DFT results

Calculations on PbSnAsF in Amm2 with DFT-LDA yield a volume of the conventional unit cell of 179.6 Å³ and a number of formula units Z of 2.
Calculations on Ta3In in Pm-3n with DFT (PBEsol) yield a volume of the unit cell of 145.7 Å³, a number of atoms in the cell of 8 and a volume per atom of 18.22 Å³.
With r2SCAN+rVV10, we obtain for La5Th8PuAm in P3m1 a cell volume (15 atoms) of 486.6 Å³.
With r2SCAN meta-GGA, we obtain for NbAu8 in I4/mmm a cell volume (Z = 2) of 320.0 Å³.
With optB88-vdW, we obtain for Mo2CrNbN4 in P-3m1 a volume of the conventional unit cell of 79.43 Å³ and a number of atoms in the cell of 8.
With PBEsol+D3(BJ), we obtain for Janus SnSSe in P3m1 a cell volume (3 atoms) of 67.27 Å³ and a volume per atom of 22.42 Å³.
Calculations on RbReCl4 in Cmcm with r2SCAN+rVV10 yield a cell volume V (Z = 12) of 1853 Å³ and a volume per atom of 25.73 Å³.
Calculations on Li2CN2 in I4/mmm with optB88-vdW yield a volume of the unit cell (Z = 2) of 118.4 Å³.
Calculations on C40 WSi2 with r2SCAN meta-GGA yield a conventional cell volume (9 atoms) of 120.0 Å³.
With DFT (PBE), we obtain for Bi2O3 in R-3c a unit cell volume (hexagonal axes, Z = 6) of 506.3 Å³ and a volume per atom of 16.88 Å³.
Calculations on MoMn3B4 in Cmc21 with r2SCAN meta-GGA yield a volume of the unit cell of 290.2 Å³, a number of atoms in the cell of 32 and a volume per atom of 9.070 Å³.
Calculations on Zr3SSe5 in P3m1 with GFN1-xTB (tight binding) (remark: doubtful: it relaxed to a cell whose proportions differ from the given one's by over 8%) yield a unit-cell volume of 215.3 Å³ and a number of formula units Z of 1.